MgHfN2 in R-3m, temperature: 300 / Boltzmann equation in r2SCAN+rVV10 / mean lattice thermal conductivity in r2SCAN with dispersion forces at 300 K 20.1 W/(m K) / lattice thermal conductivity in its worst direction at 300 K by the Boltzmann equation in r2SCAN 13.50 W/(m K) / ratio of the best direction's lattice thermal conductivity to the worst's at 300 K by the Boltzmann equation in r2SCAN 1.73 / mean width of the phonons, as a share of their frequency, at 300 K by the Boltzmann equation in r2SCAN 1.80 % / share of the lattice thermal conductivity that is tunnelling between modes at 300 K by the Boltzmann equation in r2SCAN 1.00 %
La₂BiSbTe₂ in P4̄m2 / r2SCAN+rVV10 (remark: metallic, and in good metals electrons carry most of the heat) / bulk over shear modulus 1.80 / longitudinal sound speed 3.67 km/s / transverse sound speed 2.07 km/s / mean sound speed 2.31 km/s / Debye temperature 217 K / minimum lattice thermal conductivity 0.43 W/(m K)
bixbyite diindium trioxide, S-for-O substitution / HSE06 / net spin moment (charge +2) 0 μB / net spin moment (charge 0) 0 μB
Ti₂PdSi₂ (titanium palladium silicide) in Immm / HSE06 / volume 14.8 Å³/atom
tetragonal ZrO₂(101)/cubic Pt(111) interface / r2SCAN+rVV10 (remark: it rests on a soft mode; an idealized interface; this method failed its lab check) / inverse interface capacitance with relaxed ions 0.4 m²/F / added equivalent oxide thickness with relaxed ions 0.1 Å
intermetallic Zr₂FeIr₉ in P4/mmm / r2SCAN / net magnetic moment 0.26 μB/atom
intermetallic La₂Au₆Al₃ in R3̄c / r2SCAN / quadrupole coupling size (Al) 4.16 MHz / highest NQR line (Al) 1.20 MHz
intermetallic Sc₅Ag₄Li in P4/mmm / PBEsol / bulk modulus 71 GPa
Sc12In3Sn in P4/mmm / r2SCAN / plasma frequency 2.38 eV / rms Fermi velocity 2.63 ×10⁵ m/s / resistivity times mean free path 26.0 ×10⁻¹⁶ Ω m² / lowest plasma frequency 2.14 eV / highest plasma frequency 2.49 eV / resistivity times mean free path along best axis 23.7 ×10⁻¹⁶ Ω m²
cubic PbSe(110)/cubic Gd₂O₃(110) interface / r2SCAN+rVV10 / work of separation 0.79 J/m² / shortest distance across 2.25 Å / interface dipole 1.20 eV
Y2Rh5CuSi2 in P4/mbm / r2SCAN / unscreened plasma energy of free electrons 3.08 eV / least unscreened plasma energy over polarisations 2.51 eV / lowest plasmon 13.69 eV / plasmonic quality −ε1/ε2 at 633 nm 0.21 / sunlight absorbed by an opaque piece 43 % / daylight through a 10 nm film 25 %
Ba₃Mg₂As₄ (barium magnesium arsenide) in C2/m, pressure: 3 GPa / PET-OMAD-S+D3(BJ) (machine-learned potential) / lowest optical phonon at the zone centre (negative if imaginary) 76.32 cm⁻¹